PBE run on Cs2MnI6 in Fm-3m finished: unit cell volume (36 atoms) = 1607 Å³, volume per atom = 44.65 Å³
MACE-MPA-0 (machine-learned potential) run on CdZnTe2 in Pmm2 finished: conventional cell volume = 397.8 Å³, number of atoms in the cell = 12, volume per atom = 33.15 Å³
PET-OMat-S (machine-learned potential) run on RbCoSe2 in I-4m2 finished: conventional cell volume (8 atoms) = 205.4 Å³
r2SCAN run on Rb2SiH6 in Fm-3m finished: cell volume = 532.4 Å³, number of atoms in the cell = 36, volume per atom = 14.79 Å³
PET-OMAD-S (machine-learned potential) run on BeCuP in R-3m finished: volume of the conventional unit cell (hexagonal axes, Z = 6) = 221.1 Å³
r2SCAN+rVV10 run on Sc3Zr4S7 in P-6 finished: cell volume (14 atoms) = 249.3 Å³
r2SCAN run on Tl3ScO3 in C2/m finished: conventional cell volume = 599.5 Å³, number of formula units Z = 4
r2SCAN run on In2BP3O12 in P63/m finished: volume of the conventional unit cell = 455.0 Å³, number of formula units Z = 2